| Formula | Symmetry | Theory | Unit-cell volume (24 atoms) [Å³] |
|---|---|---|---|
| YScV2O8 | I-4m2 | GGA-PBEsol | 297.8 |